Task: estimate the r2SCAN meta-GGA result for Au2Zn8In in C2/m.
Answer: field gradient Vzz (In) 9.23 ×10²¹ V/m², field gradient's asymmetry (In) 0.63, quadrupole coupling size (In) 172 MHz and highest NQR line (In) 27.8 MHz

Task: estimate the r2SCAN meta-GGA result for La3AgAl3Si2 in P-62m.
Answer: field gradient Vzz (Al) 0.98 ×10²¹ V/m², field gradient's asymmetry (Al) 0.88, quadrupole coupling size (Al) 3.49 MHz, highest NQR line (Al) 0.940 MHz, field gradient Vzz (Si) -5.30 ×10²¹ V/m² and field gradient's asymmetry (Si) 0.00

Q: What does r2SCAN+rVV10 give for RhS2O6F2 in P-1?
A: The field gradient Vzz (F) is 24.6 ×10²¹ V/m² and the field gradient's asymmetry (F) is 0.00.

Task: estimate the r2SCAN meta-GGA result for ZrPtAg in I4mm.
Answer: field gradient Vzz (Zr) 1.65 ×10²¹ V/m², field gradient's asymmetry (Zr) 0.00, quadrupole coupling size (Zr) 7.01 MHz, highest NQR line (Zr) 2.10 MHz, field gradient Vzz (Ag) -3.75 ×10²¹ V/m² and field gradient's asymmetry (Ag) 0.00

Q: What does r2SCAN meta-GGA give for Sc4CoSe in Pnma?
A: The field gradient Vzz (Co) is 4.64 ×10²¹ V/m², the field gradient's asymmetry (Co) is 0.31, the quadrupole coupling size (Co) is 47.1 MHz, the highest NQR line (Co) is 9.99 MHz, the field gradient Vzz (Se) is -5.52 ×10²¹ V/m² and the field gradient's asymmetry (Se) is 0.62.

Task: estimate the r2SCAN meta-GGA result for Mg4NiBi in C2/c.
Answer: field gradient Vzz (Ni) -4.31 ×10²¹ V/m², field gradient's asymmetry (Ni) 0.01, quadrupole coupling size (Ni) 16.9 MHz, highest NQR line (Ni) 8.44 MHz, field gradient Vzz (Bi) 15.0 ×10²¹ V/m² and field gradient's asymmetry (Bi) 0.94

Q: What does r2SCAN meta-GGA give for tetragonal tungsten bronze Ba3ZrTa4O15?
A: The field gradient Vzz (Zr) is -16.1 ×10²¹ V/m², the field gradient's asymmetry (Zr) is 0.47, the quadrupole coupling size (Zr) is 68.6 MHz, the highest NQR line (Zr) is 19.8 MHz, the field gradient Vzz (Ta) is -14.4 ×10²¹ V/m² and the field gradient's asymmetry (Ta) is 0.56.

Q: What does r2SCAN meta-GGA give for Ni3PdPt in C2/m?
A: The field gradient Vzz (Pd) is 1.10 ×10²¹ V/m², the field gradient's asymmetry (Pd) is 0.89, the quadrupole coupling size (Pd) is 17.5 MHz and the highest NQR line (Pd) is 4.71 MHz.

Task: estimate the r2SCAN meta-GGA result for ZrAs2O7 in P21/c.
Answer: field gradient Vzz (Zr) 1.44 ×10²¹ V/m², field gradient's asymmetry (Zr) 0.71, quadrupole coupling size (Zr) 6.12 MHz and highest NQR line (Zr) 1.70 MHz

Q: What does r2SCAN meta-GGA give for Ni4Cu9Al11 in Cmmm?
A: The field gradient Vzz (Ni) is 0.51 ×10²¹ V/m², the field gradient's asymmetry (Ni) is 0.37, the quadrupole coupling size (Ni) is 1.99 MHz and the highest NQR line (Ni) is 1.02 MHz.

Q: What does r2SCAN meta-GGA give for LaAu4Ga4 in P42/nmc?
A: The field gradient Vzz (La) is -7.23 ×10²¹ V/m², the field gradient's asymmetry (La) is 0.00, the quadrupole coupling size (La) is 36.0 MHz, the highest NQR line (La) is 7.72 MHz, the field gradient Vzz (Ga) is 2.27 ×10²¹ V/m² and the field gradient's asymmetry (Ga) is 0.33.

Q: What does r2SCAN meta-GGA give for ScTi3Sb2 in I4mm?
A: The field gradient Vzz (Sc) is -2.57 ×10²¹ V/m², the field gradient's asymmetry (Sc) is 0.00, the quadrupole coupling size (Sc) is 13.7 MHz and the highest NQR line (Sc) is 2.93 MHz.

Task: estimate the r2SCAN meta-GGA result for Zr3Au2Al in P4/mmm.
Answer: field gradient Vzz (Al) -2.74 ×10²¹ V/m², field gradient's asymmetry (Al) 0.00, quadrupole coupling size (Al) 9.70 MHz and highest NQR line (Al) 2.91 MHz

Task: estimate the r2SCAN meta-GGA result for HfNiSb in P-6m2.
Answer: field gradient Vzz (Hf) -3.54 ×10²¹ V/m², field gradient's asymmetry (Hf) 0.00, quadrupole coupling size (Hf) 288 MHz, highest NQR line (Hf) 61.8 MHz, field gradient Vzz (Ni) -3.28 ×10²¹ V/m² and field gradient's asymmetry (Ni) 0.00

Q: What does r2SCAN meta-GGA give for Sc8C3O3N in R-3m?
A: The field gradient Vzz (N) is 0.66 ×10²¹ V/m², the field gradient's asymmetry (N) is 0.00, the quadrupole coupling size (N) is 0.327 MHz and the highest NQR line (N) is 0.245 MHz.

Task: estimate the r2SCAN meta-GGA result for Sc4TiPt5 in P4/mmm.
Answer: field gradient Vzz (Ti) 0.63 ×10²¹ V/m², field gradient's asymmetry (Ti) 0.00, quadrupole coupling size (Ti) 3.78 MHz and highest NQR line (Ti) 0.810 MHz

Task: estimate the r2SCAN meta-GGA result for LiNd2OsO6 in P2_1/c.
Answer: field gradient Vzz (Li) -0.069 ×10²¹ V/m², field gradient's asymmetry (Li) 0.47, quadrupole coupling size (Li) 0.066 MHz and highest NQR line (Li) 0.034 MHz

Task: estimate the r2SCAN meta-GGA result for aluminium selenate (Al2(SeO4)3) in R-3.
Answer: field gradient Vzz (Se) 3.56 ×10²¹ V/m² and field gradient's asymmetry (Se) 0.67

Q: What does r2SCAN+rVV10 give for CsLi2SbS4 in I-42m?
A: The field gradient Vzz (Cs) is -0.64 ×10²¹ V/m², the field gradient's asymmetry (Cs) is 0.00, the quadrupole coupling size (Cs) is 0.053 MHz, the highest NQR line (Cs) is 0.011 MHz, the field gradient Vzz (Li) is 0.145 ×10²¹ V/m² and the field gradient's asymmetry (Li) is 0.00.

Task: estimate the r2SCAN meta-GGA result for NbRhZn in P6_3/mmc.
Answer: field gradient Vzz (Zn) 2.19 ×10²¹ V/m², field gradient's asymmetry (Zn) 0.00, quadrupole coupling size (Zn) 6.46 MHz and highest NQR line (Zn) 1.94 MHz

Q: What does r2SCAN meta-GGA give for Ti5Al in P-62m?
A: The field gradient Vzz (Al) is -0.47 ×10²¹ V/m², the field gradient's asymmetry (Al) is 0.00, the quadrupole coupling size (Al) is 1.67 MHz and the highest NQR line (Al) is 0.502 MHz.

Q: What does r2SCAN meta-GGA give for Nb2FeGe2 in C2/m?
A: The field gradient Vzz (Fe) is 3.73 ×10²¹ V/m² and the field gradient's asymmetry (Fe) is 0.66.

Task: estimate the r2SCAN meta-GGA result for BaTi4S8 in R-3m.
Answer: field gradient Vzz (Ba) -11.8 ×10²¹ V/m², field gradient's asymmetry (Ba) 0.00, quadrupole coupling size (Ba) 67.3 MHz and highest NQR line (Ba) 33.6 MHz

Task: estimate the r2SCAN meta-GGA result for La2Zn3Ga4Sn in P-4m2.
Answer: field gradient Vzz (La) 4.96 ×10²¹ V/m², field gradient's asymmetry (La) 0.67, quadrupole coupling size (La) 24.7 MHz, highest NQR line (La) 5.05 MHz, field gradient Vzz (Sn) -10.6 ×10²¹ V/m² and field gradient's asymmetry (Sn) 0.00

Task: estimate the r2SCAN+rVV10 result for BaYPdSe3 in Pnma.
Answer: field gradient Vzz (Ba) 3.49 ×10²¹ V/m², field gradient's asymmetry (Ba) 0.84, quadrupole coupling size (Ba) 19.9 MHz, highest NQR line (Ba) 11.1 MHz, field gradient Vzz (Y) 1.92 ×10²¹ V/m² and field gradient's asymmetry (Y) 0.58

Task: estimate the r2SCAN meta-GGA result for BaAg2AlS4 in I222.
Answer: field gradient Vzz (Ag) -8.56 ×10²¹ V/m², field gradient's asymmetry (Ag) 0.98, field gradient Vzz (Ba) -3.20 ×10²¹ V/m², field gradient's asymmetry (Ba) 0.20, quadrupole coupling size (Ba) 18.3 MHz and highest NQR line (Ba) 9.19 MHz

Task: estimate the r2SCAN meta-GGA result for CsMnIO6 in P312.
Answer: field gradient Vzz (O) 12.2 ×10²¹ V/m², field gradient's asymmetry (O) 0.72, quadrupole coupling size (O) 7.58 MHz and highest NQR line (O) 2.10 MHz

Task: estimate the r2SCAN meta-GGA result for PbTa2V2O11 in R-3m.
Answer: field gradient Vzz (Pb) -26.9 ×10²¹ V/m², field gradient's asymmetry (Pb) 0.00, field gradient Vzz (Ta) -2.70 ×10²¹ V/m², field gradient's asymmetry (Ta) 0.00, quadrupole coupling size (Ta) 207 MHz and highest NQR line (Ta) 44.4 MHz

Task: estimate the r2SCAN+rVV10 result for Na2PbSnS4 in Pmn21.
Answer: field gradient Vzz (Na) -0.68 ×10²¹ V/m², field gradient's asymmetry (Na) 0.43, quadrupole coupling size (Na) 1.70 MHz, highest NQR line (Na) 0.876 MHz, field gradient Vzz (Pb) -30.4 ×10²¹ V/m² and field gradient's asymmetry (Pb) 0.41

Task: estimate the r2SCAN meta-GGA result for Cs2Li2TiO4 in P-1.
Answer: field gradient Vzz (Ti) 4.10 ×10²¹ V/m², field gradient's asymmetry (Ti) 0.54, quadrupole coupling size (Ti) 24.5 MHz and highest NQR line (Ti) 5.09 MHz

Q: What does r2SCAN meta-GGA give for LaZnGa2 in Cmcm?
A: The field gradient Vzz (La) is 4.77 ×10²¹ V/m², the field gradient's asymmetry (La) is 0.40, the quadrupole coupling size (La) is 23.7 MHz, the highest NQR line (La) is 5.00 MHz, the field gradient Vzz (Zn) is 1.30 ×10²¹ V/m² and the field gradient's asymmetry (Zn) is 0.19.

Task: estimate the r2SCAN+U result for Mg(VO)4(PO4)4 in P1.
Answer: field gradient Vzz (Mg) -2.53 ×10²¹ V/m², field gradient's asymmetry (Mg) 0.58, quadrupole coupling size (Mg) 12.2 MHz and highest NQR line (Mg) 3.45 MHz